Calculated properties

Q: What does MACE-MPA-0+D3(BJ) (machine-learned potential) give for rhombohedral Ca1 H1 Hg1 P1 (R3̄m)?
A: The unit cell volume (hexagonal axes) is 439.2 Å³ and the number of formula units Z is 6.